{"formula": "Sn4Se3Te", "sg": "Cmmm", "xc": "PBEsol", "unit-cell volume [Å³]": 439.4, "number of formula units Z": 2}
{"formula": "Cs2AgAuTe2", "sg": "P-6m2", "xc": "PET-OMat-S+D3(BJ) (machine-learned potential)", "unit-cell volume [Å³]": 218.8, "number of formula units Z": 1, "volume per atom [Å³]": 36.46}
{"formula": "PbHfO₃", "sg": "P4mm", "xc": "SevenNet-0 (machine-learned potential)", "unit-cell volume [Å³]": 72.77, "number of formula units Z": 1, "volume per atom [Å³]": 14.55}
{"formula": "Cu₂Zn₃", "sg": "P3̄m1", "xc": "PET-OMAD-S (machine-learned potential)", "unit-cell volume (Z = 1) [Å³]": 70.05}
{"formula": "ilmenite NaNbO₃", "xc": "r²SCAN", "unit-cell volume (hexagonal axes, Z = 6) [Å³]": 384.0, "volume per atom [Å³]": 12.80}
{"formula": "TaNiGa₂", "sg": "P4/mmm", "xc": "MS2", "unit-cell volume [Å³]": 55.82, "number of formula units Z": 1}
{"formula": "Pt₂Si", "sg": "P6₃/mmc", "xc": "SevenNet-0 (machine-learned potential)", "remark": "doubtful: it relaxed to a cell whose proportions differ from the given one's by over 8%", "unit-cell volume (Z = 2) [Å³]": 88.74}
{"formula": "Al2AsSb", "sg": "P3m1", "xc": "PBEsol", "unit-cell volume [Å³]": 104.9, "number of formula units Z": 1}